DFT results

At the r²SCAN level, tetragonal Sc3Rh2In (P4/mmm, #123) shows a resistivity times mean free path along worst axis of 21.8 ×10⁻¹⁶ Ω m².
At the dielectric-dependent PBE0 level, a-Ho0.9Ga0.1O1.5 in contact with GaN (remark: a learned potential made the glass; 4f levels left out) shows a computed insulator gap of 5.514 eV.
According to r²SCAN+U, monoclinic BiMnO3 (C2/c, #15) (T = 300 K) has a frequency below which heat is carried in 100 nm grains (50%) of 57 cm-1 and a frequency below which heat is carried in 100 nm grains (90%) of 266 cm-1.
According to PET-OMAD-S (machine-learned potential), the neutral point defect Va_Ta (next to 1 Au, 3 Ta and 12 V) in trigonal Ta3V8Au (P3m1, #156) (36-atom supercell, elemental reference states) has a formation energy of 4.46 eV.
At the r²SCAN+rVV10 level, monoclinic PbCl4 (C2/c, #15) shows a bulk over shear modulus of 1.70, a longitudinal sound speed of 2.11 km/s, a transverse sound speed of 1.21 km/s, a mean sound speed of 1.34 km/s, a Debye temperature of 129 K and a minimum lattice thermal conductivity of 0.26 W/(m K).
According to r²SCAN, triclinic MgTi2O4 (P1, #1) has a Curie Weiss temperature of 165 K.
According to r²SCAN+rVV10, tetragonal C8H24Cl4N2Pd (P42/mnm, #136) has an electrons per atom (filled shells, C 2p) of 3.1, a band centre from the valence band top (filled shells, C 2p) of -5.66 eV, an electrons per atom (filled shells, Cl 3p) of 5.5 and a band centre from the valence band top (filled shells, Cl 3p) of -1.94 eV.
According to r²SCAN, cubic MgFeIr2 (Fm-3m, #225) (remark: metallic, and in good metals electrons carry most of the heat) has a bulk over shear modulus of 1.94, a longitudinal sound speed of 5.07 km/s, a transverse sound speed of 2.80 km/s, a mean sound speed of 3.12 km/s, a Debye temperature of 386 K and a minimum lattice thermal conductivity of 1.0 W/(m K).
According to r²SCAN, tetragonal UCo2Si2 (I4/mmm, #139) has a magnetic moment of 0.07 μB per atom.
At the r²SCAN level, RhPt2Ag (P4/mmm) shows a magnetic moment of 0.44 μB per atom.
According to RPA+ on r²SCAN's orbitals, interstitial arsenic diffusion in hexagonal La2O3 (q = +3) (remark: The lowest form's or the saddle's largest moves, in the smaller cell and then in HSE06, add up to over 0.8 Å, so HSE06's value is less sure; this method missed its lab check) has a migration barrier (within the (0 0 1) plane) of 2.46 eV.
According to r²SCAN, Ba2AlNbS6 (R-3m) has an energy above hull of 87 meV/atom, a cohesive energy of 4.85 eV/atom and a density of 4.22 g/cm³.
At the G₀W₀@r²SCAN level, tetragonal Ba2BiCdO6 (I4/m, #87) shows a narrowing of the bands at the Fermi level by G0W0 from r2SCAN of 0.00 %, an occupied bandwidth by G0W0 from r2SCAN of 5.12 eV and a quasiparticle weight Z at the Fermi level by G0W0 from r2SCAN of 0.52.
According to r²SCAN, the orthorhombic TaIrAl (131) surface (Cmcm, #63) has a surface energy of 2.38 J/m².
At the r²SCAN with HSE06 band edges level, the point defect Co_Cu in monoclinic LaCuS2 (P21/c, #14) shows an emission width at 300 K (electron capture at charge +1) of 0.31 eV.
At the r²SCAN+rVV10 level, monoclinic InGaBr2 (P21/m, #11) shows an energy above hull of 73 meV/atom, a cohesive energy of 2.79 eV/atom and a density of 4.96 g/cm³.
According to TASK, Br substituting for O in delafossite CuAlO2 (R-3m) (1 in 14) has a computed widest gap near the Fermi level of 1.079 eV and a computed gap between filled and empty levels of 0.000 eV.
At the r²SCAN level, Fe4Co8Ga3Ge (R-3m) shows a states at the Fermi level per eV per atom of its element (Fe 3d) of 0.11, a states at the Fermi level per eV per atom of its element (Co 3d) of 0.28, a states at the Fermi level per eV per atom of its element (Ga 4s) of 0.032, a states at the Fermi level per eV per atom of its element (Ga 4p) of 0.20, a states at the Fermi level per eV per atom of its element (Ge 4s) of 0.032 and a states at the Fermi level per eV per atom of its element (Ge 4p) of 0.20.
According to HSE06, rhombohedral AlGeSe (R-3m, #166) has a computed band gap of 1.38 eV.
At the r²SCAN level, orthorhombic CsRbPd2O4 (Amm2, #38) shows a plasma frequency of 1.03 eV, a rms Fermi velocity of 2.58 ×10⁵ m/s, a resistivity times mean free path of 138 ×10⁻¹⁶ Ω m², a lowest plasma frequency of 0.07 eV, a highest plasma frequency of 1.78 eV and a resistivity times mean free path along best axis of 46.3 ×10⁻¹⁶ Ω m².
At the r²SCAN+rVV10 level, orthorhombic Ag3NbTe2S2 (Cmm2, #35) (T = 300 K) shows a lattice thermal conductivity within one 100 nm grain (a) of 1.1 W/(m K), a lattice thermal conductivity within one 100 nm grain (b) of 1.2 W/(m K) and a lattice thermal conductivity within one 100 nm grain (c) of 1.2 W/(m K).
At the r²SCAN level, trigonal Sr3Au4In2Ga2 (P-3m1, #164) shows a reflectance (450 nm) of 59 %, a reflectance (550 nm) of 59 %, a reflectance (633 nm) of 64 % and a reflectance (650 nm) of 64 %.
At the GW (G₀W₀@r²SCAN) level, tetragonal BaMg2OsH8 (P42/mmc, #131) shows a computed least direct gap of 4.01 eV, a quasiparticle weight at valence top of 0.77, a quasiparticle weight at conduction bottom of 0.82, a computed band gap with spin-orbit coupling of 3.77 eV and a computed least direct gap with spin-orbit coupling of 3.82 eV.
At the r²SCAN+U level, RbNpSn2Br8 (P2/m) shows a magnetisation of 0.10 T.